{"compound": "amorphous Ta72Zr28 oxide", "method": "r2SCAN+rVV10", "remark": "a learned potential made the glass; this method failed its lab check; its conductivities tend to be low", "Allen-Feldman thermal conductivity (100 K) [W/(m K)]": 0.387, "Allen-Feldman thermal conductivity (150 K) [W/(m K)]": 0.526, "Allen-Feldman thermal conductivity (200 K) [W/(m K)]": 0.626, "Allen-Feldman thermal conductivity (250 K) [W/(m K)]": 0.700, "Allen-Feldman thermal conductivity (400 K) [W/(m K)]": 0.825, "Allen-Feldman thermal conductivity (500 K) [W/(m K)]": 0.866}
{"compound": "monoclinic Sr2Ti6O13", "space_group": "C2/m", "method": "r2SCAN+U", "net moment [μB/atom]": 0.00}
{"compound": "B-for-Si substitution at the Al/Si interface, Al(001) on Si(001)", "system": "1.69 x 10^14 cm^-2", "method": "r²SCAN", "remark": "the contact is strongly strained; a lone dopant may differ; an idealized interface; this method failed its lab check", "energy relative to the main interface site (in place of Al, in the interior of Al) [eV]": 1.09}
{"compound": "tetragonal Sc2Cu2Sn", "space_group": "P4/mbm", "method": "r²SCAN", "bulk modulus [GPa]": 97}
{"compound": "SrGa2O4", "space_group": "P21/c", "system": "Tb on Sr's site, site 4e at 0.2 0.15 0.2, in the growth that favours it most", "method": "r2SCAN with HSE06 band edges", "remark": "further charges may be stable", "formation energy with Fermi level at valence band top (charge +1) [eV]": -2.71}
{"compound": "monoclinic Sc6PdP2S3", "space_group": "C2/m", "method": "r²SCAN", "absorption of a small sphere in water (400 to 700 nm) [μm²/μm³]": 20, "absorption of a small sphere in water (700 to 1350 nm) [μm²/μm³]": 11}
{"compound": "BaMg3Al", "space_group": "P21/m", "method": "r²SCAN", "mean Bader basin volume (Ba) [Å³]": 33.4, "mean Bader basin volume (Mg) [Å³]": 18.8, "mean Bader basin volume (Al) [Å³]": 54.0}
{"compound": "triclinic TlVHCl6", "space_group": "P1", "method": "r2SCAN+U+rVV10", "sizes of spin moments (with spin-orbit coupling, V) [μB]": 0.93, "net spin moment (with spin-orbit coupling) [μB per formula unit]": 1.00}
{"compound": "orthorhombic FeCoP", "space_group": "Pnma", "system": "(001)-oriented surface", "method": "r²SCAN", "work function [eV]": 4.48}
{"compound": "double perovskite NaLa2RuO6", "method": "r²SCAN", "net moment [μB/atom]": 0.00}
{"compound": "Zr2TiZn", "space_group": "P4/mmm", "method": "r²SCAN", "log moment slope with log volume": 2.99, "hydrostatic bulk modulus [GPa]": 96.0}
{"compound": "tetragonal Ca2Pt4Sn3Bi", "space_group": "P-4m2", "method": "r²SCAN", "electrons per atom (filled shells, Bi 6s)": 1.8, "band centre from the Fermi level (filled shells, Bi 6s) [eV]": -11.45, "electrons per atom (filled shells, Bi 6p)": 3.4, "band centre from the Fermi level (filled shells, Bi 6p) [eV]": -3.85}
{"compound": "orthorhombic Rb2AuTaSe4", "space_group": "Fddd", "method": "r2SCAN+rVV10", "band centre from the valence band top (filled shells, Se 4p) [eV]": -2.25}
{"compound": "hexagonal La2PdCuGe2", "space_group": "P-6m2", "method": "HSE06", "lowest optical phonon at the zone centre (negative if imaginary) [cm⁻¹]": 37.81}
{"compound": "HgTe0.629S0.371", "space_group": "F-43m", "system": "random alloy", "method": "r2SCAN+rVV10", "mixing energy [meV/atom]": 17.9, "interaction parameter [eV per shared site]": 0.153, "density [g/cm³]": 7.85, "volume above Vegard's law [%]": -0.5}
{"compound": "orthorhombic Mg2OSe", "space_group": "Pmmn", "method": "r²SCAN", "rms displacement along one axis at 0 K (Mg) [Å]": 0.056, "rms displacement along one axis at 0 K (O) [Å]": 0.053, "rms displacement along one axis at 0 K (Se) [Å]": 0.041}
{"compound": "Ba3ThSe5S2", "space_group": "Imm2", "system": "O on S's site, in the growth that favours it most", "method": "r2SCAN+rVV10 with HSE06 band edges", "remark": "further charges may be stable", "formation energy with Fermi level at valence band top (charge +2) [eV]": 2.80, "formation energy with Fermi level at valence band top (charge +1) [eV]": 2.21, "formation energy with Fermi level at valence band top (charge 0) [eV]": 2.38}
{"compound": "cubic Ti2TcCo", "space_group": "Fm-3m", "system": "(211)-oriented surface", "method": "r²SCAN", "work function [eV]": 3.78}
{"compound": "monoclinic Li3Ba2NbN4", "space_group": "C2/c", "method": "r2SCANh", "remark": "without LO-TO splitting", "top optical phonon [cm-1]": 826}
{"compound": "cubic Y3MgC", "space_group": "Pm-3m", "method": "r²SCAN", "remark": "metallic, and in good metals electrons carry most of the heat", "bulk over shear modulus": 1.39, "longitudinal sound speed [km/s]": 5.83, "transverse sound speed [km/s]": 3.53, "mean sound speed [km/s]": 3.90, "Debye temperature [K]": 398, "minimum lattice thermal conductivity [W/(m K)]": 0.84}
{"compound": "MgCu2", "space_group": "Fd-3m", "method": "rVV10", "energy of formation [eV/atom]": -0.14, "experiment": "formation enthalpy -35 kJ/mol (C15)"}
{"compound": "red lead (Pb3O4)", "system": "at 300 kelvin", "method": "r²SCAN", "lattice thermal conductivity within one 100 nm grain (a) [W/(m K)]": 1.0, "lattice thermal conductivity within one 100 nm grain (b) [W/(m K)]": 1.0, "lattice thermal conductivity within one 100 nm grain (c) [W/(m K)]": 1.9}
{"compound": "hexagonal Sr3Ta6Si4O26", "space_group": "P-62m", "method": "r²SCAN", "highest phonon frequency [cm-1]": 1200, "highest longitudinal phonon frequency at gamma [cm-1]": 1199, "mean phonon frequency [cm-1]": 406, "Debye temperature of the mean phonon frequency [K]": 779, "widest phonon gap [cm-1]": 75, "zero point energy [meV/atom]": 75.6}
{"compound": "monoclinic Ta6Nb3Te2S3", "space_group": "P2_1/m", "method": "r2SCAN+rVV10", "density [g/cm³]": 10.84, "energy above competing phases [meV/atom]": 4, "cohesive energy [eV/atom]": 6.68, "states at Fermi level [per eV per atom]": 0.45}